DFT results

According to r²SCAN+U+rVV10 shifted to the HSE06 gap, FeTlCl₅ (space group P-1, triclinic) has a refractive index n (λ → ∞) of 1.92, an ε_inf of 3.69, an index of refraction at 589 nm of 2.03, a long-wavelength birefringence of 0.172, a refractive-index anisotropy at 589 nm of 0.234 and an Abbe number V_d of 8.9.

According to PBEsol, AgPt₆Mg (space group Fm-3m, cubic) has a bulk modulus B_0 of 225 GPa.

At the r²SCAN with independent particles and HSE06's gap, where absorption reaches 1 per μm level, W₃NbSn₃LaO₁₆ (space group P1, triclinic) (remark: by direct transitions alone, 0.11 eV above the indirect gap) shows an optical absorption edge taken at α = 1 μm⁻¹ of 3.71 eV.

At the r2SCAN level, LiNbO3-type zinc metagermanate shows a calculated band-gap energy of 2.46 eV.